Task: estimate the r2SCAN+U result for V5MgO10 in P1, No. 1.
Answer: modulus of rigidity (G) 64.0 GPa, Young's modulus 168 GPa, ν 0.32, crystallographic density Dx 4.14 g/cm^3, bulk modulus −V(∂P/∂V) 147 GPa and elastic anisotropy (universal index) 0.93

Q: What does DFT (r2SCAN) give for Ti5Ge2C3 in R-3m, No. 166?
A: The modulus of rigidity (G) is 131 GPa and the Young's modulus is 317 GPa.

Task: estimate the DFT (r2SCAN) result for Sn2ZrO6 in P-31m, No. 162.
Answer: modulus of rigidity (G) 102 GPa, Young's modulus 261 GPa, ν 0.28, crystallographic density Dx 6.41 g/cm^3, bulk modulus −V(∂P/∂V) 198 GPa and elastic anisotropy (universal index) 0.48

Q: What does r2SCAN+rVV10 give for TaSe2 in Pm, No. 6?
A: The modulus of rigidity (G) is 29.6 GPa, the Young's modulus is 73.5 GPa, the ν is 0.24, the crystallographic density Dx is 8.40 g/cm^3, the bulk modulus −V(∂P/∂V) is 36.0 GPa and the elastic anisotropy (universal index) is 4.6.
Experimentally, TaSe2 (phase not stated) has a bulk modulus of 44 GPa. Experimentally, TaSe2 (α) has a density of 8.6 g/cm³.

Task: estimate the DFT (r2SCAN) result for Fe4Nb4Si7 in I4/mmm, No. 139.
Answer: modulus of rigidity (G) 128 GPa, Young's modulus 315 GPa, ν 0.23, crystallographic density Dx 6.63 g/cm^3, bulk modulus −V(∂P/∂V) 193 GPa and elastic anisotropy (universal index) 0.06

Q: What does DFT (r2SCAN) give for CoBa2N in I4/mcm, No. 140?
A: The modulus of rigidity (G) is 20 GPa and the Young's modulus is 53 GPa.

Task: estimate the r2SCAN+rVV10 result for Mn6SiPo4 in I4/mmm.
Answer: modulus of rigidity (G) 17 GPa and Young's modulus 42 GPa

Q: What does DFT (r2SCAN) give for Fe7Zr3B2 in R-3m, No. 166?
A: The modulus of rigidity (G) is 86.2 GPa, the Young's modulus is 218 GPa, the ν is 0.27, the crystallographic density Dx is 7.35 g/cm^3, the bulk modulus −V(∂P/∂V) is 155 GPa and the elastic anisotropy (universal index) is 0.08.

Q: What does r2SCAN+rVV10 give for SnZn2Ba2As4 in C2/m, No. 12?
A: The modulus of rigidity (G) is 30.3 GPa, the Young's modulus is 76.5 GPa, the ν is 0.26, the crystallographic density Dx is 6.00 g/cm^3, the bulk modulus −V(∂P/∂V) is 53.4 GPa and the elastic anisotropy (universal index) is 0.55.

Task: estimate the DFT (r2SCAN) result for Bi2CaO6 in I4/m, No. 87.
Answer: modulus of rigidity (G) 16 GPa and Young's modulus 46 GPa

Q: What does DFT (r2SCAN) give for Re6Eu2S11 in R-3c, No. 167?
A: The modulus of rigidity (G) is 32.9 GPa, the Young's modulus is 84.2 GPa, the ν is 0.28, the crystallographic density Dx is 7.87 g/cm^3, the bulk modulus −V(∂P/∂V) is 60.4 GPa and the elastic anisotropy (universal index) is 0.70.

Task: estimate the DFT (r2SCAN) result for Hf4NiN2 in Cmcm.
Answer: modulus of rigidity (G) 124 GPa and Young's modulus 311 GPa

Q: What does DFT (r2SCAN) give for ZnNiSc in Cmcm, No. 63?
A: The modulus of rigidity (G) is 52 GPa and the Young's modulus is 136 GPa.

Task: estimate the DFT (r2SCAN) result for V7Mn6Fe2 in P4/mmm.
Answer: modulus of rigidity (G) 88 GPa and Young's modulus 204 GPa

Q: What does DFT (r2SCAN) give for Zr4InN5 in I4/m, No. 87?
A: The modulus of rigidity (G) is 136 GPa and the Young's modulus is 343 GPa.

Task: estimate the DFT (r2SCAN) result for W4ThLaSr4N12 in Cmmm, No. 65.
Answer: modulus of rigidity (G) 84 GPa and Young's modulus 215 GPa